DFT results

r2SCAN+rVV10 with HSE06 band edges predicts that the cubic CoSi (110)/hexagonal BN (0001) interface (remark: this method failed a lab check: a barrier's change between two metals on one substrate) has an electron injection barrier of 3.44 eV and a hole injection barrier of 2.08 eV.

HSE06 gives the trigonal K2GeF6 (10-10) surface (top layer K, then F, from the bulk band edges) an E_vac − E_VBM of 9.00 eV.

r²SCAN gives LaIrZnAl (space group R3m, #160) a volume-normalized absorption cross section of a small nanosphere in water (400–700 nm) of 20 μm²/μm³ and a volume-normalized absorption cross section of a small nanosphere in water (700–1350 nm) of 5.3 μm²/μm³.

r2SCAN+rVV10 predicts that tetragonal XeF2 (211) deposited on trigonal SiO2 (10-11), coincidence cell 3 has a shortest interatomic distance across the interface of 1.58 Å.